Mo3PdPtN (P213) / r2SCAN / energy above hull (E$_{hull}$) 0.0 meV atom⁻¹ / crystal binding energy relative to isolated atoms 5.58 eV atom⁻¹ / DOS(E$_F$) 0.23 per eV per atom / bare linear specific-heat coefficient γ$_b$ 3.30 mJ/(mol K²) / crystal density 12.54 g cm⁻³ / heat of formation with spin-orbit effects included -0.330 eV atom⁻¹
Hf2Ag (I4/mmm) / r2SCAN / energy above hull (E$_{hull}$) 0.0 meV atom⁻¹ / crystal binding energy relative to isolated atoms 5.30 eV atom⁻¹ / DOS(E$_F$) 0.37 per eV per atom / bare linear specific-heat coefficient γ$_b$ 2.58 mJ/(mol K²) / crystal density 12.58 g cm⁻³ / heat of formation with spin-orbit effects included -0.106 eV atom⁻¹
Sc$_2$RuZn (P4/mmm, No. 123) / r2SCAN / energy above hull (E$_{hull}$) 0.0 meV atom⁻¹ / crystal binding energy relative to isolated atoms 4.52 eV atom⁻¹ / DOS(E$_F$) 0.57 per eV per atom / bare linear specific-heat coefficient γ$_b$ 5.40 mJ/(mol K²) / crystal density 6.09 g cm⁻³
Ca$_3$La$_2$Pt$_4$ (P2$_1$/c, No. 14) / r2SCAN / energy above hull (E$_{hull}$) 0.0 meV atom⁻¹ / crystal binding energy relative to isolated atoms 5.17 eV atom⁻¹ / DOS(E$_F$) 0.35 per eV per atom / bare linear specific-heat coefficient γ$_b$ 7.38 mJ/(mol K²) / crystal density 8.85 g cm⁻³ / heat of formation with spin-orbit effects included -1.031 eV atom⁻¹
UMnAsN (P4/nmm) / r2SCAN / energy above hull (E$_{hull}$) 0.0 meV atom⁻¹ / crystal binding energy relative to isolated atoms 5.27 eV atom⁻¹ / DOS(E$_F$) 0.46 per eV per atom / bare linear specific-heat coefficient γ$_b$ 4.32 mJ/(mol K²) / crystal density 9.24 g cm⁻³ / heat of formation with spin-orbit effects included -1.203 eV atom⁻¹
La$_3$Au$_8$Ge$_3$ (C2/m, No. 12) / r2SCAN / energy above hull (E$_{hull}$) 38 meV atom⁻¹ / crystal binding energy relative to isolated atoms 4.28 eV atom⁻¹ / DOS(E$_F$) 0.37 per eV per atom / bare linear specific-heat coefficient γ$_b$ 12.3 mJ/(mol K²) / crystal density 12.3 g cm⁻³ / heat of formation with spin-orbit effects included -0.668 eV atom⁻¹
Sr2NiO3Cl (P4/nmm) / r2SCAN+U / energy above hull (E$_{hull}$) 17 meV atom⁻¹ / DOS(E$_F$) 0.19 per eV per atom / bare linear specific-heat coefficient γ$_b$ 3.08 mJ/(mol K²) / crystal density 4.89 g cm⁻³
BaAg$_2$ScSe$_4$ (I222, No. 23) / r2SCAN+rVV10 / energy above hull (E$_{hull}$) 117 meV atom⁻¹ / crystal binding energy relative to isolated atoms 4.13 eV atom⁻¹ / DOS(E$_F$) 0.27 per eV per atom / bare linear specific-heat coefficient γ$_b$ 5.20 mJ/(mol K²) / crystal density 5.60 g cm⁻³
CaCu$_2$Al$_3$ (P6/mmm, No. 191) / r2SCAN / energy above hull (E$_{hull}$) 0.0 meV atom⁻¹ / crystal binding energy relative to isolated atoms 3.80 eV atom⁻¹ / DOS(E$_F$) 0.25 per eV per atom / bare linear specific-heat coefficient γ$_b$ 3.54 mJ/(mol K²) / crystal density 4.06 g cm⁻³
MgGa$_5$ (C2/m, No. 12) / r2SCAN / energy above hull (E$_{hull}$) 102 meV atom⁻¹ / crystal binding energy relative to isolated atoms 2.63 eV atom⁻¹ / DOS(E$_F$) 0.33 per eV per atom / bare linear specific-heat coefficient γ$_b$ 4.68 mJ/(mol K²) / crystal density 5.68 g cm⁻³
Y4Fe3B6 (C2/m) / r2SCAN / energy above hull (E$_{hull}$) 75 meV atom⁻¹ / crystal binding energy relative to isolated atoms 5.57 eV atom⁻¹ / DOS(E$_F$) 0.28 per eV per atom / bare linear specific-heat coefficient γ$_b$ 8.5 mJ/(mol K²) / crystal density 5.40 g cm⁻³
BaRhIn$_6$ (P4/mmm, No. 123) / r2SCAN / energy above hull (E$_{hull}$) 33 meV atom⁻¹ / crystal binding energy relative to isolated atoms 3.19 eV atom⁻¹ / DOS(E$_F$) 0.37 per eV per atom / bare linear specific-heat coefficient γ$_b$ 6.96 mJ/(mol K²) / crystal density 7.37 g cm⁻³
ScMg$_3$Pd$_3$ (R3m, No. 160) / r2SCAN / energy above hull (E$_{hull}$) 81 meV atom⁻¹ / crystal binding energy relative to isolated atoms 3.69 eV atom⁻¹ / DOS(E$_F$) 0.33 per eV per atom / bare linear specific-heat coefficient γ$_b$ 5.46 mJ/(mol K²) / crystal density 5.73 g cm⁻³
Mn4NiZnN2 (P-6m2) / r2SCAN / energy above hull (E$_{hull}$) 101 meV atom⁻¹ / crystal binding energy relative to isolated atoms 3.93 eV atom⁻¹ / DOS(E$_F$) 0.40 per eV per atom / bare linear specific-heat coefficient γ$_b$ 7.52 mJ/(mol K²) / crystal density 6.78 g cm⁻³
Sc2Rh3Ga (P-3m1) / r2SCAN / energy above hull (E$_{hull}$) 15 meV atom⁻¹ / crystal binding energy relative to isolated atoms 5.57 eV atom⁻¹ / DOS(E$_F$) 0.15 per eV per atom / bare linear specific-heat coefficient γ$_b$ 2.10 mJ/(mol K²) / crystal density 8.44 g cm⁻³
Ni$_2$SnSb (Pmmn, No. 59) / r2SCAN / energy above hull (E$_{hull}$) 0.0 meV atom⁻¹ / crystal binding energy relative to isolated atoms 4.03 eV atom⁻¹ / DOS(E$_F$) 0.51 per eV per atom / bare linear specific-heat coefficient γ$_b$ 4.76 mJ/(mol K²) / crystal density 8.74 g cm⁻³ / heat of formation with spin-orbit effects included -0.250 eV atom⁻¹